First-principles data

Ir2CoPt [P4mm] | PBEsol | unit cell volume: 53.73 Å³ | number of atoms in the cell: 4 | volume per atom: 13.43 Å³
AlInBeSe<sub>4</sub> [No. 82] | PBEsol | unit-cell volume: 330.5 Å³ | number of formula units Z: 2
V2Fe5 [P6/mmm] | r2SCAN | volume of the conventional unit cell (Z = 1): 88.13 Å³ | volume per atom: 12.59 Å³
AlP [No. 194] | PBE | unit cell volume (4 atoms): 79.49 Å³